Calculated properties

We ran r2SCAN on TaFe2Ir [P4/mmm] and found that its CIE 1976 lightness is 80, its a* coordinate in CIELAB color space is 0.00, its b* value is 2 and its C* (CIELAB color) is 2.
We ran r2SCAN on Sr2Cu6GaAl [R-3m] and found that its CIE 1976 lightness is 86, its a* coordinate in CIELAB color space is -1, its b* value is 13 and its C* (CIELAB color) is 13.
When YScNi2B2C2 [P4mm] is calculated with r2SCAN, the CIE 1976 lightness is 75, the a* coordinate in CIELAB color space is 2, the b* value is 1 and the C* (CIELAB color) is 2.
When Hf2Mn2Al [P4/mbm] is calculated with r2SCAN, the CIE 1976 lightness is 79, the a* coordinate in CIELAB color space is 0.00, the b* value is 3 and the C* (CIELAB color) is 3.
We ran r2SCAN on Zr2In [C2/m] and found that its CIE 1976 lightness is 79, its a* coordinate in CIELAB color space is 0.00, its b* value is -1 and its C* (CIELAB color) is 2.
When Nb3V3Ir2 [R32] is calculated with r2SCAN, the CIE 1976 lightness is 85, the a* coordinate in CIELAB color space is -1, the b* value is 4 and the C* (CIELAB color) is 4.
When CaSc2Pd2 [P4/mbm] is calculated with r2SCAN, the CIE 1976 lightness is 73, the a* coordinate in CIELAB color space is 3, the b* value is 8 and the C* (CIELAB color) is 9.
When Ca2Ir2ZnGa3 [Cm] is calculated with r2SCAN, the CIE 1976 lightness is 80, the a* coordinate in CIELAB color space is 2, the b* value is 7 and the C* (CIELAB color) is 7.
When Mg3Au4Zn2 [C2/m] is calculated with r2SCAN, the CIE 1976 lightness is 91, the a* coordinate in CIELAB color space is -1, the b* value is 5 and the C* (CIELAB color) is 5.
When AgGa6Al5 [C2/m] is calculated with r2SCAN, the CIE 1976 lightness is 93, the a* coordinate in CIELAB color space is -1, the b* value is -1 and the C* (CIELAB color) is 2.
When Ca2TiRh5Si2 [P4/mbm] is calculated with r2SCAN, the CIE 1976 lightness is 74, the a* coordinate in CIELAB color space is 1, the b* value is 2 and the C* (CIELAB color) is 2.
When BaMn2Al9 [P6/mmm] is calculated with r2SCAN, the CIE 1976 lightness is 79, the a* coordinate in CIELAB color space is 0.00, the b* value is 3 and the C* (CIELAB color) is 3.